First-principles data

[r2SCAN+D3(BJ)] zincite (ZnO): volume of the conventional unit cell = 46.62 Å³, number of formula units Z = 2, volume per atom = 11.65 Å³
[SevenNet-l3i5 (machine-learned potential)] strontium platinum oxide SrPtO3 (space group R-3): cell volume (hexagonal axes, Z = 6) = 435.0 Å³, volume per atom = 14.50 Å³
[r2SCAN+D3(BJ)] Zn4S3Te (space group Amm2): volume of the conventional unit cell = 338.6 Å³, number of formula units Z = 2
[DFT-r2SCAN] Ca8Y intermetallic (space group I4/mmm): unit cell volume (Z = 2) = 751.7 Å³, volume per atom = 41.76 Å³
[DFT-HSE06] AgCuInGaTe4 (space group I-4): unit cell volume (Z = 2) = 491.6 Å³
[PET-OMat-S (machine-learned potential)] tantalum niobium tungsten carbide TaNbWC3 (space group I4mm): unit cell volume (Z = 2) = 132.6 Å³
[DFT-r2SCAN] lithium tungsten manganese hydride Li4W2Mn3H18 (space group Imm2): unit-cell volume (54 atoms) = 346.1 Å³
[DFT-HSE06] Al4Te3Se3 (space group Cm): cell volume V (20 atoms) = 611.1 Å³, volume per atom = 30.56 Å³
[PET-MAD-S 1.6 (machine-learned potential)] GaAl2B2N5 (space group R3m): cell volume (hexagonal axes, 30 atoms) = 263.4 Å³
[DFT-r2SCAN] HP3-SiS2: cell volume V (12 atoms) = 267.2 Å³
[DFT-r2SCAN] YAuGa5 (space group P4/mmm): cell volume (Z = 1) = 134.5 Å³
[DFT-PBEsol] Al3PAsSb (space group Cm): cell volume V = 287.4 Å³, number of formula units Z = 2